Q: What does SevenNet-0 (machine-learned potential) give for TaTi3N4 in Pmm2?
A: The unit cell volume (8 atoms) is 81.40 Å³.

Task: estimate the r2SCAN result for Pd₃Au₁₃ in C2/m, #12.
Answer: unit cell volume (Z = 2) 544.0 Å³

Q: What does optB86b-vdW give for rock-salt VC in Fm-3m?
A: The unit cell volume (8 atoms) is 71.07 Å³ and the volume per atom is 8.884 Å³.

Q: What does HSE06 give for Ag2Ga2SO3 in C2?
A: The unit cell volume is 246.9 Å³ and the number of atoms in the cell is 16.

Task: estimate the r²SCAN+D4 result for thiocyanogen (C₂N₂S₂) in C2/c, #15.
Answer: unit cell volume 456.7 Å³, number of atoms in the cell 24 and volume per atom 19.03 Å³

Q: What does MACE-MPA-0+D3(BJ) (machine-learned potential) give for Ba₃ZrTi₂O₉ in P3̄m1, #164?
A: The unit cell volume is 203.7 Å³, the number of atoms in the cell is 15 and the volume per atom is 13.58 Å³.

Q: What does LDA give for bismuth telluride (Bi₂Te₃) in R3̄m, #166?
A: The unit cell volume (hexagonal axes, Z = 3) is 497.3 Å³.

Task: estimate the r²SCAN+rVV10 result for AlGeTe₃ in R3̄, #148.
Answer: unit cell volume (hexagonal axes) 885.0 Å³ and number of formula units Z 6

Q: What does r²SCANh give for Na₂ZnSn₂S₆ in Fdd2, #43?
A: The unit cell volume is 2262 Å³ and the number of atoms in the cell is 88.

Task: estimate the r²SCAN+rVV10 result for LaBiRuO₅ in P2₁/c, #14.
Answer: unit cell volume (Z = 4) 408.0 Å³

Q: What does r2SCAN give for W₂SiC in Imm2, #44?
A: The unit cell volume (8 atoms) is 102.2 Å³ and the volume per atom is 12.78 Å³.

Task: estimate the r2SCAN result for Ag₃Mg(AsO₄)₂ in P1, #1.
Answer: unit cell volume (14 atoms) 207.6 Å³

Q: What does PBEsol give for Ba₂LaO₃ in Immm, #71?
A: The unit cell volume (12 atoms) is 229.5 Å³.

Q: What does HISS give for LiSi2P3 in Imm2?
A: The unit cell volume is 224.1 Å³ and the number of atoms in the cell is 12.

Q: What does HSE03 give for Ag₃CuSe₂ in R32, #155?
A: The unit cell volume (hexagonal axes, 18 atoms) is 388.2 Å³.

Q: What does r2SCAN give for Al5O6(AsO4) in P1?
A: The unit cell volume (Z = 2) is 309.4 Å³ and the volume per atom is 9.670 Å³.

Task: estimate the PET-OMAD-S (machine-learned potential) result for Ba₂Cu₂STe₂ in C2/m, #12.
Answer: unit cell volume (Z = 2) 373.8 Å³ and volume per atom 26.70 Å³

Task: estimate the r²SCAN+rVV10 result for In3O4 in R-3m.
Answer: unit cell volume (hexagonal axes) 586.7 Å³ and number of atoms in the cell 42

Task: estimate the r2SCAN result for CaAuGe in Pnma.
Answer: unit cell volume 756.4 Å³ and number of atoms in the cell 36

Q: What does r²SCAN+U give for trivanadium pentoxide (V₃O₅) in Cmcm, #63?
A: The unit cell volume (32 atoms) is 358.1 Å³.

Task: estimate the r2SCAN result for Mn₂CoBi₃S₆ in C2/m, #12 (remark: doubtful).
Answer: unit cell volume (24 atoms) 515.7 Å³

Q: What does PET-MAD-S 1.6+D3(BJ) (machine-learned potential) give for tristrontium aluminate (Sr₃Al₂O₆) in I4/mmm, #139?
A: The unit cell volume (22 atoms) is 280.3 Å³.

Task: estimate the optB86b-vdW result for RbSc(SeO3)2 in P63mc.
Answer: unit cell volume (Z = 2) 327.8 Å³ and volume per atom 16.39 Å³

Q: What does CHGNet 0.3.0 (machine-learned potential) give for HfTi₂VO₈ in Pmmm, #47?
A: The unit cell volume (12 atoms) is 133.2 Å³.